At the r²SCAN level, Y2CuAu in Amm2 shows a spectral reflectance R(λ) at 450 nm of 43 %, a spectral reflectance R(λ) at 550 nm of 60 %, a spectral reflectance R(λ) at 633 nm of 64 % and a spectral reflectance R(λ) at 650 nm of 65 %.
At the r²SCAN level, MgFe6Sn6 in P6/mmm shows a mean atomic volume of 17.2 A^3/atom.
According to GGA-PBEsol, a zinc atom occupying an aluminum lattice site (12-fold site) in Pd5Al6 in C2/m (1 of 30 replaced) has a substitution energy E_sub of 0.49 eV.
At the r2SCAN+rVV10 with HSE06 band edges level, trigonal Si3N4(10-10) with a Ba2PCl(10-14) overlayer shows a hole barrier from Ba2PCl into Si3N4 of 1.61 eV and an electron barrier from Si3N4 into Ba2PCl of -2.72 eV.
According to r²SCAN, Sr2CuGa3Sn4 in P-4m2 has a 5s orbital population per Sn atom (occupied states) of 1.4, an EF-referenced center of mass of the occupied Sn 5s partial DOS of -7.49 eV, a 5p orbital population per Sn atom (occupied states) of 2.9 and an EF-referenced center of mass of the occupied Sn 5p partial DOS of -3.12 eV.
According to HISS, the (110) surface of Rh4CoAl5 in P4/mmm (8.3 Å film) (remark: doubtful) has a work function of 4.76 eV.
According to r2SCAN+rVV10 shifted to the HSE06 gap, C5H4N2O2 in Pnma has a na(589 nm) of 1.93, a real part of the refractive index for E ∥ b at 589 nm of 1.47 and a real part of the refractive index for E ∥ c at 589 nm of 1.91.
According to r²SCAN, Mg2PbGeAs4 in I-4 (remark: without LO-TO splitting) has a maximum zone-center phonon frequency (no LO-TO splitting) of 303 cm-1.
At the HSEsol level, Hg16Be16OTe31 in C2 shows a formation energy per atom of -0.40 eV atom⁻¹.
At the r²SCAN level, cesium hexafluorosilicate (Cs2SiF6) in Fm-3m shows a frequency of the lowest Γ-point optical mode (negative values denote imaginary frequencies) of 65.84 cm-1, a mean electronic dielectric constant ε∞ of 1.967, a static refractive index n(0) averaged over directions of 1.403 and a birefringence Δn (ne − no) of 0.000. When it is measured, the refractive index is 1.391 (cubic, at 589 nm).
According to r2SCAN+rVV10, F-43m BP(110) on P-3m1 Hf2N2S(0001) has a work of separation of 1.21 J/m², a shortest film–substrate distance of 1.57 Å and an interfacial dipole shift of 0.73 eV.
According to r²SCAN, YCu in Cmcm has a 4d orbital population per Y atom (occupied states) of 2.2, an EF-referenced center of mass of the occupied Y 4d partial DOS of -1.88 eV, a 3d orbital population per Cu atom (occupied states) of 9.7 and an EF-referenced center of mass of the occupied Cu 3d partial DOS of -3.41 eV.